Simulation summary

r2SCAN+rVV10 gives C16H20Cl2CuN8O6 (space group P-1) a m_e* at 17° from [110] of 35 m₀.
PET-MAD-S 1.6 (machine-learned potential) predicts that Zr4NbPd3 (space group P4/mmm) has a lowest optical phonon frequency at Γ (imaginary shown as negative) of 54.09 cm^-1.
TM predicts that VRh3 (space group Pm-3m) (+2.4% biaxial strain in the (111) plane, other dimensions held) has a near-Fermi-level density of states (DOS, window half-width ≈ 0.2 eV) of 0.621 states/eV per atom, a mean Fermi speed of 4.585 10⁵ m/s, a strain-induced change in total energy of 30.43 meV/atom and a direction-averaged in-plane stress σ_ip (positive for tension) of 14.74 GPa.
r2SCAN+rVV10 predicts that La6SbP4 (space group Cmcm) has a number of interstitial electrons per formula unit of 0.05.